Computed values

Within r2SCAN+U, SrHfV₂O₈ in P1̄ is found to have a magnetic moment of 0.00 μB/formula unit.
2H-VTe₂ was studied in BEEF-vdW (remark: other calculations of this phase find no net moment), where its magnetic moment equals 1.00 μB/formula unit.
Ir₃Co in Imm2 was studied in GGA-PBEsol, where its magnetic moment equals 2.44 μB/formula unit.
Within r²SCAN, ZrNbGe₂Sb₂ in P4mm is found to have a magnetic moment of 0.00 μB/formula unit.
Within r²SCAN, Yb₂MgMnCo₄Ni in Imma is found to have a magnetic moment of 9.96 μB/formula unit.
Within GGA-PBE, wurtzite BaO in P6₃mc is found to have a magnetic moment of 0.00 μB/formula unit.
AgZnF₅ in P1̄ was studied in r2SCAN+rVV10, where its magnetic moment equals 0.00 μB/formula unit.
LiCa₂Ga in Fm3̄m was studied in r²SCAN, where its magnetic moment equals 0.00 μB/formula unit.
Within r²SCAN, Sr₄RuO₆ in R3̄c is found to have a magnetic moment of 0.00 μB/formula unit.
Tl₂HfSe₃ in C2/m was studied in r2SCAN+rVV10, where its magnetic moment equals 0.00 μB/formula unit.
CoPd7 in I4/mmm was studied in r²SCAN, where its magnetic moment equals 4.41 μB/formula unit.
Within r²SCAN, Mn₂IrGa in P4/mmm is found to have a magnetic moment of 0.00 μB/formula unit.
FePbGeTaO₆ in F4̄3m was studied in LAK (remark: another spin order may be lower), where its magnetic moment equals 5.0 μB/formula unit.
Mg₇Sn₂S₁₁ in Immm was studied in r²SCAN, where its magnetic moment equals 0.00 μB/formula unit.
Within r²SCAN, Pt₃Ge in I4/mcm is found to have a magnetic moment of 0.00 μB/formula unit.
double perovskite La₂MgTiO₆ was studied in r2SCAN+rVV10, where its magnetic moment equals 0.00 μB/formula unit.
Within GGA-PBE, HfGa₄ in Cmcm is found to have a magnetic moment of 0.00 μB/formula unit.
Within r²SCAN, La₃Ru₂Sn₃ in C2/m is found to have a magnetic moment of 0.00 μB/formula unit.
HfV₂Sn in Fm3̄m was studied in r²SCAN, where its magnetic moment equals 0.00 μB/formula unit.
Within r2SCAN+D4, (POCl₃)(P₄O₉) in Cm is found to have a magnetic moment of 0.00 μB/formula unit.
RuRh₄Ga₅ in P4/m was studied in r²SCAN, where its magnetic moment equals 0.00 μB/formula unit.
Within r²SCAN, Cu3AsS4 in Pmn21 is found to have a magnetic moment of 0.00 μB/formula unit.
Within r²SCAN, Ca₆ZrO₈ in Fm3̄m is found to have a magnetic moment of 0.00 μB/formula unit.
Within r²SCAN, Pt4NiCd in P4/mmm (remark: doubtful; another spin order may be lower) is found to have a magnetic moment of 1.78 μB/formula unit.
ZrMn₄Ni₁₅ in P4/mmm was studied in r²SCAN, where its magnetic moment equals 22.16 μB/formula unit.
Within r²SCAN, NaHfI₅ in Cmmm is found to have a magnetic moment of 0.00 μB/formula unit.
EuMg2Sb2 in P-3m1 was studied in r2SCAN0 (remark: in its own antiferromagnetic order), where its magnetic moment equals 0.00 μB/formula unit.
NaLiHf₂Ge₂ in P4̄m2 was studied in GGA-PBE, where its magnetic moment equals 0.00 μB/formula unit.
Within r²SCAN, Zn₃TeO₆ in R3̄ is found to have a magnetic moment of 0.00 μB/formula unit.
Within r2SCAN+U, NaTl2FeF6 in Fm-3m is found to have a magnetic moment of 0.00 μB/formula unit.
BaEuIr₂Ge₆ in Amm2 was studied in r²SCAN (remark: another spin order may be lower), where its magnetic moment equals 6.78 μB/formula unit.
příbramite (CuSbSe₂) was studied in r2SCAN+D4, where its magnetic moment equals 0.00 μB/formula unit.